Simulation summary

r2SCAN+rVV10 predicts that MgBeTe₂ [P4₁2₁2] has a unit cell volume (16 atoms) of 455.8 Å³. DFT (PBEsol) gives L10 NiFe [P4/mmm] a unit cell volume (Z = 1) of 21.71 Å³. DFT (PBEsol) predicts that Ag₂HgGeS₂Te₂ [Fmm2] has a unit cell volume of 853.2 Å³ and a number of formula units Z of 4. DFT (PBEsol) gives LuIn3O4F4 [P1] a unit cell volume of 154.1 Å³ and a number of formula units Z of 1. PET-MAD-S 1.6 (machine-learned potential) predicts that Ga₃Al₄P₆Sb [R3m] has a unit cell volume (hexagonal axes, Z = 3) of 902.8 Å³. r2SCAN meta-GGA predicts that InVI₃ [R3c] has a unit cell volume (hexagonal axes) of 1073 Å³ and a number of atoms in the cell of 30. PET-OMat-S (machine-learned potential) gives ErCo₃B₂ [P6/mmm] a unit cell volume (Z = 1) of 64.47 Å³. HSE06 hybrid DFT predicts that CsRb₂MnO₄ [I-42m] has a unit cell volume (16 atoms) of 349.6 Å³. r2SCAN+rVV10 gives Rb₄PaU₃S₁₂ [Im-3m] a unit cell volume of 1124 Å³, a number of formula units Z of 2 and a volume per atom of 28.11 Å³. DFT (PBEsol) gives MgMn2SeTe2 [Immm] (remark: not the ground state) a unit cell volume (Z = 2) of 265.4 Å³. PET-OMat-S (machine-learned potential) gives cobalt disilicide [P4/mmm] a unit cell volume of 38.09 Å³ and a number of atoms in the cell of 3. rVV10 predicts that BiSbSTe₂ [Cm] has a unit cell volume of 638.9 Å³ and a number of atoms in the cell of 20.